Calculated properties

Au3Rh in Pm-3m by LDA => mean magnitude of the group velocity on the Fermi surface 3.557 10⁵ m/s, GH 32.03 GPa, polycrystalline Young's modulus (Hill) 91.43 GPa, elastic constant C11 222.1 GPa, elastic constant C12 202.7 GPa, elastic constant C44 67.11 GPa